DFT results

AgAl (#166); PBE+rVV10L; unit cell volume (hexagonal axes, Z = 3): 100.2 Å³
nickel dicyanamide (NiC4N6) (#136); r2SCAN meta-GGA; volume of the unit cell: 323.0 Å³; number of atoms in the cell: 22; volume per atom: 14.68 Å³
NpAlGa (P3m1); PET-OMat-S (machine-learned potential); cell volume V (12 atoms): 227.5 Å³
Ba6O8Zr (#225); DFT (PBEsol); volume of the unit cell: 1216 Å³; number of atoms in the cell: 60